Computed values

| Formula | Space group | Case | Theory | Remark | Result |
|---|---|---|---|---|---|
| SnMgNa | Imm2 | - | r2SCAN | - | atomic volume 26.5 Å³ per atom |
| Mg3Au4Al2 | C2/m | - | r2SCAN | - | interband imaginary permittivity ε″ at 3 eV 7.7; interband imaginary permittivity ε″ at 5 eV 2.9 |
| R-3m nickel bromide (0001)/C2/m HgCdO<sub>2</sub>(100) stack | - | - | r²SCAN+rVV10 | - | separation work 0.38 J/m2; shortest film–substrate distance 3.28 Å; interface dipole (ID) -0.15 eV |
| hexagonal BaSnSi3O9 | #188 | Sb on the Sn site (Sb_{Sn}) | r²SCAN with HSE06 band edges | - | emission FWHM at 300 K for hole capture in charge state -1 0.82 eV |
| Fe<sub>11</sub>Ge<sub>5</sub> | P4/mmm | - | r2SCAN | - | fractional change in magnetic moment per fractional change in volume 0.59; bulk modulus 152 GPa |
| Ti3Sn2O10 | Cmm2 | - | HSE06 | - | calculated smallest valence-to-conduction band separation at the same k-point 3.42 eV |
| LiTaO3 | R3c | Sn migration by the interstitial mechanism, rhombohedral, charge +4 | r2SCAN | In r2SCAN the search met a form with two or more host atoms on other elements' sites, 2.0 eV under the path's top | migration barrier for 3D diffusion 4.02 eV |
| Mn<sub>4</sub>P<sub>6</sub>ON<sub>12</sub> | I-43m | - | r2SCAN | - | maximum spin moment within an atomic sphere 4.02 μ_B; average spin splitting within 1 eV below the valence band maximum 0.075 eV; mean spin-splitting energy over the first 1 eV of the unoccupied bands 0.040 eV; stabilization energy of the best altermagnetic state over the best competing magnetic state 1.0 meV per magnetic atom |
| BiAgO<sub>2</sub> | C2/c | - | r2SCAN | - | incompressibility 26 GPa |
| La<sub>6</sub>CN<sub>3</sub>F<sub>2</sub> | C2/m | - | r2SCAN | - | ρλ along the worst axis 20.5 ×10⁻¹⁶ Ω m² |
| Ni<sub>6</sub>Ca<sub>2</sub>GeC | R-3m | - | r2SCAN | - | interband imaginary permittivity ε″ at 3 eV 9.1; interband imaginary permittivity ε″ at 5 eV 5.4 |
| Co<sub>2</sub>VTiP<sub>2</sub> | P-4m2 | - | PBEsol | - | incompressibility 204 GPa |
| Ag<sub>3</sub>ScLa<sub>4</sub> | Pmmm | - | r2SCAN | - | N_5d(E<sub>F</sub>) of La in states/(eV·La atom) 1.18; N_4f(E<sub>F</sub>) of La in states/(eV·La atom) 0.12; N_3d(E<sub>F</sub>) of Sc in states/(eV·Sc atom) 1.14; N_4d(E<sub>F</sub>) of Ag in states/(eV·Ag atom) 0.077 |
| Ta<sub>4</sub>PdS<sub>8</sub> | P6<sub>3</sub>/mmc | - | r2SCAN | - | ρλ along the worst axis 38.5 ×10⁻¹⁶ Ω m²; spin polarization P of the electric current -6 % |
| CrAu6Al2 | Fmmm | - | r2SCAN | - | magnetic moment per atom 0.00 μB/atom |
| Ti2TaAlC2 | P63mc | - | r²SCAN+SOC | - | heat of formation -0.88 eV atom⁻¹ |
| AuSb2S2 | P21/m | - | r²SCAN with spin–orbit coupling | The undoped crystal's own electrons and holes change the coefficient by 10 μV/K or more up to 10²¹ per cm³ at 300 K, up to 10²¹ at 600 K and up to 10²¹ at 900 K, and the second set's often at heavier doping and lower temperature too. Those values hang on the overlap, and on giving electrons and holes the same relaxation time. r2SCAN can close a real gap. HSE06 gives these bands no gap | intrinsic thermopower along the third most conductive direction at 300 K -3 μV/K; intrinsic thermopower along the third most conductive direction at 600 K -5 μV/K; intrinsic thermopower along the third most conductive direction at 900 K -20 μV/K |
| Bi<sub>2</sub>ZnTi<sub>8</sub> | C2/m | - | r2SCAN | metallic, and in good metals electrons carry most of the heat | K/μ 2.08; longitudinal sound velocity 4.77 km s⁻¹; transverse elastic wave velocity v<sub>t</sub> 2.58 km s⁻¹; average elastic wave velocity v<sub>m</sub> 2.88 km s⁻¹; Debye temperature 324 K; amorphous limit of the lattice thermal conductivity 0.79 W/m·K |
| AlZnSr<sub>2</sub> | Amm2 | - | r²SCAN+rVV10 | - | shear modulus G 17 GPa; Young modulus 43 GPa |
| Pt<sub>6</sub>NbMg | P4/mmm | - | r2SCAN | - | abs. cross section per particle volume (small sphere in water, 400–700 nm) 7.7 μm²/μm³; abs. cross section per particle volume (small sphere in water, 700–1350 nm) 2.9 μm²/μm³ |
| Ru<sub>7</sub>Sc<sub>4</sub>Ge<sub>6</sub> | Im-3m | - | r2SCAN | - | Bader volume averaged over Sc sites 10.3 Å³; Bader volume averaged over Ru sites 17.9 Å³; Bader volume averaged over Ge sites 16.7 Å³ |
| Tl<sub>3</sub>BSe<sub>2</sub>S | P2<sub>1</sub>/m | - | r²SCAN+rVV10 | - | magnetic moment per atom 0.00 μB/atom |
| tetragonal GdFe2Ge2 (gadolinium iron germanide) | #139 | - | r2SCAN | - | saturation magnetization 1.71 T; spin polarization at the Fermi level -5 % |
| Tb<sub>4</sub>Na<sub>5</sub>Si<sub>4</sub>O<sub>16</sub>F | I-4 | for T = 300 K | r2SCAN | - | a-axis κ<sub>ph</sub> within one 100 nm crystallite 1.3 W/m·K; lattice contribution to the thermal conductivity along b within one grain of size 100 nm 1.3 W/m·K; single-grain lattice thermal conductivity κ<sub>l</sub> (c axis, 100 nm grain) 1.7 W/m·K |